Simulation summary

compound & symmetry & system & method & remark & result \\
\hline
rhombohedral Y$_{3}$InO$_{6}$ & R$\bar{3}$ & Sn$_{In}$ center, site 3a at 0 0 0, in the growth that favours it most & r2SCAN with HSE06 band edges & - & ΔE$_{f}$(q = +1) with the Fermi energy at the VBM -3.14 eV; ΔE$_{f}$(q = -1) with the Fermi energy at the VBM 6.26 eV \\
CeZrC2 & R-3m & neutral C vacancy, C-rich & r2SCAN & - & energy of formation -0.1 eV \\
orthorhombic Ba$_{4}$Ti$_{3}$O$_{10}$ & Fmm2 & - & r2SCAN & - & closest Ti–O contact distance 1.86 Å; closest Ba–O contact distance 2.73 Å \\
tetragonal Nb$_{2}$Co$_{2}$GaBi & I$\bar{4}$2d & p-type carriers & r2SCAN with spin–orbit coupling & The undoped crystal's own electrons and holes change the coefficient by 10 μV/K or more up to 10¹⁹ per cm³ at 900 K, and the second set's often at heavier doping and lower temperature too. Those values hang on the gap, and on giving electrons and holes the same relaxation time. HSE06 gives these bands a gap of 1.25 eV & maximum PF/τ at 300 K 35 ×10¹⁰ W/(m K² s); maximum PF/τ at 600 K 61 ×10¹⁰ W/(m K² s); maximum PF/τ at 900 K 67 ×10¹⁰ W/(m K² s) \\
rhombohedral V$_{3}$Mn$_{2}$Al$_{2}$ & R$\bar{3}$m & - & r2SCAN & - & worst-axis ρ$_{0λ}$ 63.8 ×10⁻¹⁶ Ω m² \\
tetragonal Fr$_{2}$NaGaClF$_{5}$ & I4mm & - & r2SCAN & - & highest zone-center phonon frequency of the computed cell 482.2 cm⁻¹ \\
tetragonal Al$_{2}$GeS & I$\bar{4}$2d & - & PBEsol & - & softest optical mode frequency at q = 0 (negative if unstable) 87.60 cm⁻¹; Tr(κ$_{L}$)/3 at 300 K 14.97 W m-1 K-1; κ$_{L}$ (⊥ c, 300 K) 15.01 W m-1 K-1; c-axis lattice thermal conductivity at 300 K 14.88 W m-1 K-1; mean phonon thermal conductivity κ$_{ph}$ at 300 K, excluding phonon-isotope scattering 15.51 W m-1 K-1 \\
delafossite CuInO$_{2}$ & R$\bar{3}$m & +1% uniaxial strain along [0001] & optB86b-vdW & - & calculated minimum direct energy gap 0.718 eV \\